DFT results

When KDyO2 [R-3m] is calculated with HSE06, the volume of the conventional unit cell (hexagonal axes) is 192.6 Å³ and the number of formula units Z is 3.